Simulation summary

According to r2SCAN+rVV10, C22H28Cd2Cl2N4O6 (P-1) has a Pugh's ratio B/G of 2.55, a longitudinal sound velocity v_L of 3.23 km/s, a transverse sound velocity of 1.64 km/s, a v_m of 1.84 km/s, a Debye temp. of 249 K and a minimum lattice thermal conductivity of 0.75 W/m·K.
According to r2SCAN+rVV10 with HSE06 band edges, a MoO3(100) (Pnma)/TiO2(110) (P4_2/mnm) heterostructure has a valence band offset (MoO3 relative to TiO2) of -1.45 eV and a conduction band offset (MoO3 relative to TiO2) of -1.62 eV.
At the HSE06 level, a Sr2PbO4(010) slab (Pbam) (Sr termination above O, from the bulk band edges) shows a surface EA of 2.5 eV.
At the r²SCAN level, Zr2GaP (Cmcm) shows a P 3p orbital occupancy per atom of 3.8 and a normalized first moment of the occupied P 3p projected density of states about E_F of -4.04 eV.
According to r2SCAN + SOC, PdSi3P2 (P1) (remark: The undoped crystal's own electrons and holes change the coefficient by 10 μV/K or more up to 10¹⁸ per cm³ at 300 K, up to 10¹⁹ at 600 K and up to 10²⁰ at 900 K, and the second set's often at heavier doping and lower temperature too. Those values, of which some even have their sign reversed, hang on the gap, and on giving electrons and holes the same relaxation time. r2SCAN usually makes a gap too narrow. HSE06 gives these bands a gap of 0.35 eV) has a thermopower S (undoped, T = 300 K) of -26 uV/K, a thermopower S (undoped, T = 600 K) of -14 uV/K and a thermopower S (undoped, T = 900 K) of -26 uV/K.
At the r2SCAN+rVV10 level, GaGe2Bi (I-42d) shows a bulk modulus of 55 GPa.
At the r2SCAN+rVV10 level, Cs2Ce2PuS6 (C2/m) shows a computed E_g^SOC of 0.00 eV.
According to r2SCAN+U+rVV10 shifted to the HSE06 gap, LiTl2MnBr5 (Cmc2_1) has an absorption threshold for vertical transitions at α = 1 μm⁻¹ of 3.82 eV, a computed excess of the optical onset over the energy gap of 0.50 eV, an absorption threshold for vertical transitions at α = 10 μm⁻¹ of 4.45 eV, a direct absorption coefficient at 589 nm of 0.00 per μm and a maximum theoretical PV efficiency for a 0.5-micrometer-thick absorber (direct absorption only) of 0.3 %.
At the r2SCAN + SOC level, HfMnSi (I4/mmm) shows a MAE/V of 4.97 MJ/m³ and a magnetic anisotropy ΔE of 1.4 meV per magnetic atom.
At the HSE06 level, TlCeCuS3 (Cmcm) shows a computed bandgap of 1.5 eV.
According to r²SCAN, Ca2Ag4InGa3 (P-4m2) has a volume-normalised absorption cross-section of a small spherical particle in water over 400–700 nm of 31 μm²/μm³ and a volume-normalised absorption cross-section of a small spherical particle in water over 700–1350 nm of 3.7 μm²/μm³.
At the r²SCAN level, PdPtB (Pmn21) shows an absolute value of the nuclear quadrupole coupling constant of boron of 0.588 MHz and a highest pure quadrupole resonance frequency of boron of 0.311 MHz.